Simulation summary

UAgCsS3 [Cmcm] was studied in r2SCAN+rVV10, where its E_f equals -1.43 eV/atom.

Pt3Sc5 [P4/ncc] was studied in r²SCAN, where its E_f equals -1.09 eV/atom.

Within r²SCAN, La6NiCu2Ge3 [P21/m] is found to have an E_f of -0.59 eV/atom.

NpBa2RbO5 [Immm] was studied in r2SCAN+U, where its E_f equals -2.95 eV/atom.

Within LDA, AlTi2TaB [P4/mmm] is found to have an E_f of -0.29 eV/atom.

Be2Mn [Fd-3m] was studied in r²SCAN, where its E_f equals -0.24 eV/atom.

In2IrCa [Cmcm] was studied in r²SCAN, where its E_f equals -0.56 eV/atom.

Within PET-OMat-S (machine-learned potential), LaPdGe2Sn [I4mm] is found to have an E_f of -0.63 eV/atom.

WAmSrNaO6 [Cm] was studied in r²SCAN, where its E_f equals -2.76 eV/atom.

Ga2CdPt2 [P-3m1] was studied in WC, where its E_f equals -0.45 eV/atom.

Ca3AlN3 [P21/c] was studied in r²SCAN, where its E_f equals -1.21 eV/atom.

Within HSE06, V3SnPb2CaTlO12 [P-1] is found to have an E_f of -2.10 eV/atom.